{"formula": "Zn2NiO3", "sg": "Cm", "xc": "PBEsol", "remark": "not the ground state", "cell volume [Å³]": 138.7, "number of formula units Z": 2, "volume per atom [Å³]": 11.56}
{"formula": "GeMoSe5", "sg": "P-1", "xc": "r2SCAN+rVV10", "conventional cell volume [Å³]": 1451, "number of atoms in the cell": 56}
{"formula": "UGeI6", "sg": "C2/m", "xc": "r2SCAN+rVV10", "unit cell volume [Å³]": 654.4, "number of formula units Z": 2}
{"formula": "GaHg2AgSe2S2", "sg": "Fmm2", "xc": "PET-OMat-S (machine-learned potential)", "cell volume (Z = 4) [Å³]": 842.0}
{"formula": "MnPdAsO6", "sg": "C2/c", "xc": "r2SCAN+U", "cell volume [Å³]": 364.0, "number of atoms in the cell": 36}
{"formula": "ordered TiSi0.5Ge1.5", "sg": "C222", "xc": "PBEsol", "unit-cell volume [Å³]": 361.5, "number of atoms in the cell": 24, "volume per atom [Å³]": 15.06}
{"formula": "CuAuZr4", "sg": "Cmmm", "xc": "MACE-MPA-0 (machine-learned potential)", "conventional cell volume [Å³]": 245.3, "number of formula units Z": 2}
{"formula": "ZrZnF6", "sg": "R-3", "xc": "r2SCAN", "cell volume (hexagonal axes, 24 atoms) [Å³]": 357.6, "volume per atom [Å³]": 14.90}
{"formula": "AlB2N3", "sg": "R32", "xc": "rVV10", "volume of the unit cell (hexagonal axes, 36 atoms) [Å³]": 376.9}
{"formula": "In2FeS4", "sg": "I-4", "xc": "PBEsol", "volume of the unit cell (Z = 2) [Å³]": 326.2}
{"formula": "chalcopyrite ZnGeP2", "xc": "OFR2", "conventional cell volume [Å³]": 314.9, "number of formula units Z": 4}
{"formula": "Al2Ga4As3Sb3", "sg": "P3m1", "xc": "SG4", "unit cell volume [Å³]": 307.4, "number of atoms in the cell": 12}